Crystal  Symmetry  System  Theory  Result
SrZn4Si3 (strontium zinc silicide)  P4/mmm, #123  -  PBEsol  density of states within about 0.2 eV of the Fermi level 0.229 states/eV per atom; shear modulus (Hill average) 36.91 GPa; Young's modulus (Hill average) 95.52 GPa; elastic constant C11 113.7 GPa; elastic constant C12 55.52 GPa; elastic constant C13 58.27 GPa
KSnSb (potassium tin antimonide)  P63mc, #186  -  r2SCAN  bulk modulus 23 GPa
LuAlH6 (lutetium aluminum hydride)  R-3m, #166  at 4 GPa  r2SCAN  calculated smallest direct gap 3.231 eV
Ba2Zn2P3 (barium zinc phosphide)  C2/m, #12  -  r²SCAN+rVV10  electron mass (along b) 0.22 m_e; electron mass (at 19° from c) 1.1 m_e; electron mass (at 19° from the normal to the bc plane) 1.3 m_e
RbKTe (rubidium potassium telluride)  Pnma, #62  -  r²SCAN+rVV10  mean electron mass 0.27 electron masses
SrYPd10 intermetallic  Pmmm, #47  -  r2SCAN  volume 18.1 Å³ per atom
silicon  -  migration of the hydrogen interstitial, 1- charge state  RPA+ on r²SCAN's orbitals  migration barrier (in all three dimensions) 0.47 eV
Ta3V3Ir2  R32  -  r2SCAN  absorption of a small sphere in water (400 to 700 nm) 10 μm²/μm³; absorption of a small sphere in water (700 to 1350 nm) 3.0 μm²/μm³